DFT-r2SCAN predicts that TaCuGe2 (space group P4/nmm) has a mean imaginary part of the interband dielectric function from 800 to 2500 nm of 30. DFT-r2SCAN gives CoScGe (space group P4/nmm) a mean imaginary part of the interband dielectric function from 800 to 2500 nm of 28. DFT-r2SCAN predicts that ZrHfCTe (space group P-6m2) has a mean imaginary part of the interband dielectric function from 800 to 2500 nm of 30. DFT-r2SCAN predicts that Ti6BN3 (space group P21/m) has a mean imaginary part of the interband dielectric function from 800 to 2500 nm of 36. DFT-r2SCAN gives PtCu2 (space group I41/amd) a mean imaginary part of the interband dielectric function from 800 to 2500 nm of 48. DFT-r2SCAN gives Ba3Ge5 (space group Cmcm) a mean imaginary part of the interband dielectric function from 800 to 2500 nm of 15. DFT-r2SCAN gives IrW2V5 (space group I4/mmm) a mean imaginary part of the interband dielectric function from 800 to 2500 nm of 55. DFT-r2SCAN gives RuYLa2Sr (space group P4/mmm) a mean imaginary part of the interband dielectric function from 800 to 2500 nm of 32.